Computed values

Task: estimate the r2SCAN result for Sr5Si3F in I4/mcm.
Answer: second-order elastic constant C11 77.0 GPa, second-order elastic constant C12 15.6 GPa, second-order elastic constant C13 25.7 GPa, second-order elastic constant C33 61.7 GPa, second-order elastic constant C44 29.7 GPa and second-order elastic constant C66 27.1 GPa

Q: What does r2SCAN give for Ta4W5 in P-3m1?
A: The second-order elastic constant C11 is 370 GPa, the second-order elastic constant C12 is 219 GPa, the second-order elastic constant C13 is 198 GPa, the second-order elastic constant C33 is 408 GPa, the second-order elastic constant C44 is 103 GPa and the second-order elastic constant C14 is 17.0 GPa.

Q: What does r2SCAN+rVV10 give for CsHoCoSe₃ in No. 63?
A: The second-order elastic constant C11 is 72.8 GPa, the second-order elastic constant C12 is 16.5 GPa, the second-order elastic constant C13 is 11.5 GPa, the second-order elastic constant C22 is 39.6 GPa, the second-order elastic constant C23 is 15.3 GPa and the second-order elastic constant C33 is 83.2 GPa.

Task: estimate the r2SCAN result for CrMnRh4Al2 in P4/mmm.
Answer: second-order elastic constant C11 351 GPa, second-order elastic constant C12 97.2 GPa, second-order elastic constant C13 157 GPa, second-order elastic constant C33 297 GPa, second-order elastic constant C44 127 GPa and second-order elastic constant C66 75.8 GPa

Task: estimate the r2SCAN+rVV10 result for NiPd₂Se₆ in No. 12.
Answer: second-order elastic constant C44 34.6 GPa, second-order elastic constant C55 6.1 GPa, second-order elastic constant C66 2.9 GPa, second-order elastic constant C15 3.1 GPa, second-order elastic constant C25 -8.3 GPa and second-order elastic constant C35 -15.4 GPa

Task: estimate the r2SCAN+U result for Bi₄Al₇CrO₁₈ in No. 3.
Answer: second-order elastic constant C44 85.2 GPa, second-order elastic constant C55 102 GPa, second-order elastic constant C66 62.2 GPa, second-order elastic constant C15 -0.5 GPa, second-order elastic constant C25 5.8 GPa and second-order elastic constant C35 -3.3 GPa

Q: What does r2SCAN give for Ce₂Ir₅B₂ in No. 166?
A: The second-order elastic constant C11 is 398 GPa, the second-order elastic constant C12 is 118 GPa, the second-order elastic constant C13 is 152 GPa, the second-order elastic constant C33 is 383 GPa, the second-order elastic constant C44 is 71.0 GPa and the second-order elastic constant C14 is 4.8 GPa.

Q: What does r2SCAN+rVV10 give for C₄H₅IN₄O₂ in No. 2?
A: The second-order elastic constant C45 is 0.0 GPa, the second-order elastic constant C46 is -2.0 GPa and the second-order elastic constant C56 is -1.0 GPa.